Calculated properties

When Pd₄Te₃SeCl₈ [Cm, monoclinic] is calculated with r²SCAN+D3(BJ), the first-shell ⟨d⟩ at the Cl site is 2.661 angstrom.